At the DFT-r2SCAN level, SrCaSi [F-43m] shows a conventional cell volume of 406.5 Å³ and a number of atoms in the cell of 12.